crystal & symmetry & system & theory & magnetic moment per atom [μB per atom] \\
\hline
Ta2V3Cr & R-3m & - & DFT (r2SCAN) & 0.00 \\
Ga$_{2}$CoSr & Cmcm & - & DFT (r2SCAN) & 0.00 \\
Cd$_{2}$MgS$_{3}$ & Cmc2$_{1}$ & - & DFT (r2SCAN) & 0.00 \\
cubic perovskite MnTlCl$_{3}$ & - & - & r2SCAN+U+rVV10 & 0.00 \\
Al$_{5}$Mn & P$\bar{6}$2m & (10$\bar{1}$0)-oriented surface, 4.0 Å thick film & HSE12s & 0.56 \\
UBaO$_{3}$ & Imma & - & r2SCAN+U & 0.00 \\
MnCoGa & I4mm & (110) surface, 6.3 Å film & HSEsol & 1.76 \\
K29Li3Si32 & R-3 & - & r2SCAN+rVV10 & 0.00 \\
NiHgBaF$_{6}$ & P$\bar{3}$1c & - & r2SCAN+U & 0.22 \\
Mn$_{2}$CaNP & - & (100)-cut slab, thickness ≈ 7 Å, indices referred to the ordered cell, Fe substituted for the outermost Mn & DFT (PBEsol) & 0.33 \\
HgCu$_{2}$GeSe$_{2}$S$_{2}$ & C2 & - & hybrid DFT (HSE06) & 0.00 \\
Si3N4 & P2/m & - & DFT (r2SCAN) & 0.00 \\
RuScCa$_{2}$O$_{6}$ & C2/m & - & AM05 & 0.29 \\
NiRh6Pt5 & Immm & - & DFT (r2SCAN) & 0.43 \\
CoMnEuGe$_{2}$ & I$\bar{4}$m2 & - & DFT (r2SCAN) & 1.82 \\
BaYGaTe4 & Pnma & - & DFT (r2SCAN) & 0.00 \\